Calculated properties

Hf₆N (hafnium nitride) [No. 162], Os at infinite dilution / r2SCAN / solution enthalpy ΔH_sol of osmium 1.12 eV / solution energy of Os referenced to its chemical potential at saturation 2.66 eV / lattice volume change per dissolved osmium atom -10.1 Å3